First-principles data

Crystal; Symmetry; System; Functional; Remark; Result
V5W2Mo; I4/mmm; -; DFT (r2SCAN); -; "shortest V–Mo bond length 2.63 angstrom; shortest V–V bond length 2.63 angstrom; shortest V–W bond length 2.63 angstrom"
Li5Ni4FeO10; C2/m; -; r²SCAN+U; -; "N_v at 300 K 5.6e+19 cm⁻³; energy separation to the next valence band of the same spin 0.02 eV; absolute energy difference between the majority- and minority-spin VBMs 0.83 eV"
HgCd7Te8; F-43m; -; DFT (r2SCAN); -; "slope of E_g(T) at T = 300 K -0.21 meV/K; zero-point renormalisation (ZPR) of E_g -42 meV; band gap renormalization at 300 K -88 meV; E_g(300 K) − E_g(0 K) -46 meV; directionally averaged high-frequency permittivity 8.10"
B1 scandium arsenide; -; -; DFT (r2SCAN); -; energy of the highest-frequency phonon mode 36 meV
Sn6Ir4La; I-42m; -; DFT (r2SCAN); -; "volume-normalized absorption cross section of a small nanosphere in water (400–700 nm) 8.2 μm²/μm³; volume-normalized absorption cross section of a small nanosphere in water (700–1350 nm) 4.3 μm²/μm³"
SnZrO4; Cmmm; hole transport; HSE06 + spin-orbit coupling; -; "maximum PF/τ at 300 K 5.3 ×10¹⁰ W/(m K² s); maximum PF/τ at 600 K 15 ×10¹⁰ W/(m K² s); maximum PF/τ at 900 K 29 ×10¹⁰ W/(m K² s)"
TaTiBa2S6; R-3m; -; r²SCAN shifted to the HSE06 gap; -; "long-wavelength index of refraction 3.44; ε_∞ 11.9; 589 nm refractive index 2.88; double refraction at long wavelengths 0.824; optical birefringence at 589 nm 1.232; direct optical absorption onset E_onset at 1 μm⁻¹ 0.95 eV"
AlSiP; P3m1; conduction electrons; r²SCAN + spin-orbit coupling; -; peak τ-scaled power factor σS²/τ at 600 K under the constraint abs(S) ≥ 100 μV K⁻¹ 37 ×10¹⁰ W/(m K² s)
PdRh2Hf3; Cmmm; -; DFT (r2SCAN); -; "shortest Hf–Rh bond length 2.79 angstrom; shortest Hf–Pd bond length 2.84 angstrom"
Cu2Al2TeS3; C2; at 600 K; DFT (r2SCAN); -; "κ_L ∥ a (within one 100 nm grain) 1.6 W/(m K); κ_L along b in a single 100 nm grain 1.4 W/(m K); lattice thermal conductivity along the c axis within a single 100 nm grain 1.5 W/(m K)"
Al2GaLa; Ama2; -; DFT (r2SCAN); -; "Bader volume averaged over La sites 24.0 Å^3; Bader volume averaged over Ga sites 23.5 Å^3; Bader volume averaged over Al sites 20.6 Å^3"
Co2SrSb2; I4/mmm; -; DFT (r2SCAN); -; "wavelength of the dip in reflectivity 410 nm; reflectance R(λ_dip) 32 %"
C6H4N8O3; C2/c; -; r²SCAN+rVV10; -; formation energy 0.10 eV atom⁻¹
glassy zirconium silicon strontium oxide (Zr0.6Si0.27Sr0.13O1.87); -; -; r²SCAN+rVV10; a learned potential made the glass; "⟨Z*⟩ of O -2.26 e; ⟨Z*⟩ of Si 3.47 e; ⟨Z*⟩ of Sr 2.62 e; ⟨Z*⟩ of Zr 4.95 e"
GaIn3AsPSb2; Cm; -1% isotropic strain within the (001) plane; DFT (r2SCAN); -; wavenumber of the lowest-lying optical phonon at the Brillouin zone centre (negative if imaginary) 37.22 cm^-1
SnAl2O4; Ama2; -; r²SCAN+rVV10; -; "shear modulus 36 GPa; Young's modulus 92 GPa"